First-principles data

Calculations on tetragonal AgReO4 in I41cd, #110 with HSE06 hybrid DFT (remark: doubtful: it relaxed to a cell whose proportions differ from the given one's by over 8%) yield a bulk modulus of 22 GPa. In the lab, AgReO4 (I41/a) shows a bulk modulus of 31 GPa. With r2SCAN+rVV10, we obtain for hexagonal GeS in P63mc, #186 a mean phonon frequency (Ge) of 137 cm-1 and a mean phonon frequency (S) of 235 cm-1. With r2SCAN meta-GGA, we obtain for tetragonal Tm2MgGe2 in P4/mbm, #127 a shear modulus of 65.3 GPa, a Young's modulus of 155 GPa, a Poisson ratio of 0.19, a density of 7.90 g/cm³, a hydrostatic bulk modulus of 82.7 GPa and a universal anisotropy index of 0.30. Calculations on orthorhombic LaCoO3 in Pnma, #62 with r2SCAN+U yield a density of 6.85 g/cm³. In the lab, LaCoO3 (R-3c) shows a density of 7280 kg/m³ (298 K, from lattice constants). Calculations on trigonal PbBi4Te7 in P-3m1, #164 with r2SCAN+rVV10 yield a mean on site force constant (Pb) of 47 N/m, a mean on site force constant (Bi) of 71 N/m and a mean on site force constant (Te) of 67 N/m. With HSE06 hybrid DFT, we obtain for orthorhombic NaFe3O5 in Pnnm, #58 a theoretical band gap of 2.33 eV. Calculations on monoclinic La6Ir3Au in P21/m, #11 with r2SCAN meta-GGA yield a bulk modulus of 53 GPa. Calculations on orthorhombic Rb3Fe2S4 in Pnma, #62 with r2SCAN+rVV10 yield a highest phonon frequency of 378 cm-1, a mean phonon frequency of 165 cm-1, a Debye temperature of the mean phonon frequency of 316 K, a widest phonon gap of 51 cm-1, a zero point energy of 30.7 meV/atom and an isochoric specific heat at 298 K of 0.422 J/(g K).